Calculations on BaMg2LaFe [Imma, No. 74] (ordered, space group Imma) with PET-OMat-S (machine-learned potential) yield a transverse speed of sound in a polycrystal of 2.068 km/s and an elastic Debye temperature of 223.5 K. With r²SCAN+rVV10, we obtain for Rb4CuAgP2 [C2/m, No. 12] a mean electron effective mass of 0.45 electron masses. With DFT-r2SCAN, we obtain for the NdCoSi2 (150) surface [Cmcm, No. 63] (spin-restricted) a surface energy of 1.50 J/m². Calculations on Hf2CuP [P21/m] with DFT-r2SCAN yield a shear modulus of 102 GPa, a Young's modulus of 254 GPa, a Poisson ratio of 0.25, a density of 11.4 g/cm³, a hydrostatic bulk modulus of 165 GPa and a universal anisotropy index of 0.31. Calculations on Ca2PtGa3 [Cm, No. 8] with DFT-r2SCAN yield an interband ε2 (3 eV) of 12 and an interband ε2 (5 eV) of 5.9. With r²SCAN with HSE06 band edges, we obtain for interstitial O in La4Al2O9 [P21/c] (remark: further charges may be stable) a zero phonon line (electron capture at charge 0) of 3.09 eV. Calculations on a Bi self-interstitial (Bi_i) in LaMg3Bi3 [R-3, No. 148] with r²SCAN+rVV10 with HSE06 band edges (remark: further charges may be stable) yield a transition level above valence band (+3/+2) of 0.47 eV and a transition level below conduction band (+3/+2) of 0.57 eV. Calculations on a vacancy–Ga defect pair (V_O–Ga_Sn) in rutile tin(IV) oxide [P4_2/mnm, No. 136] with DFT-HSE06 yield a binding energy (positive if they attract) (Ga_Sn(0) + v_O(+2) → Ga_Sn–v_O(+2)) of 0.90 eV and a binding energy (positive if they attract) (Ga_Sn(-1) + v_O(+2) → Ga_Sn–v_O(+1)) of 1.49 eV. With r²SCAN+U shifted to the HSE06 gap, we obtain for Sr2Co(SeO3)3 [P-1] an onset of direct absorption at 1 per μm of 4.63 eV, a calculated onset above band gap of 0.05 eV, an onset of direct absorption at 10 per μm of 5.74 eV, a direct absorption at 589 nm of 0.00 per μm and an efficiency of an ideal solar cell 0.5 μm thick by direct absorption of 0.0 %. Calculations on BaSr3Zn4 [P4/mmm] with DFT-r2SCAN yield an interband ε2 (0.5 eV) of 68, an interband ε2 (0.75 eV) of 45, an interband ε2 (1 eV) of 23, an interband ε2 (1.25 eV) of 13, an interband ε2 (1.5 eV) of 11 and an interband ε2 (2 eV) of 11. Calculations on C14H15N3O5S2 [P1, No. 1] with r²SCAN+rVV10 yield an electron density of states mass of 6.6 m_e, an effective density of conduction states at 300 K of 4.3e+20 per cm³, a distance to the next conduction band of 0.15 eV, a hole mass of 26 m_e, a hole density of states mass of 14 m_e and an effective density of valence states at 300 K of 1.3e+21 per cm³. With PET-OMat-S (machine-learned potential), we obtain for CsHF [C2/m] (remark: doubtful) a volume of 25.5 Å³ per atom.